Within PET-OMAD-S (machine-learned potential), In3PAs2 (No. 44) is found to have a bulk modulus K of 56 GPa. perovskite LaPdO3 was studied in r²SCAN, where its bulk resistivity times mean free path along the axis where the product is largest equals 50.0 ×10⁻¹⁶ Ω m². La2PdSi3 (No. 69) was studied in r²SCAN, where its interband contribution to ε2 at 0.5 eV equals 23, its interband contribution to ε2 at 0.75 eV equals 25, its interband contribution to ε2 at 1 eV equals 18, its interband contribution to ε2 at 1.25 eV equals 16, its interband contribution to ε2 at 1.5 eV equals 19 and its interband contribution to ε2 at 2 eV equals 18. Within MACE-MPA-0 (machine-learned potential), TiIrAgGa (No. 216) is found to have an average volume per atom of 15.5 Å³ per atom.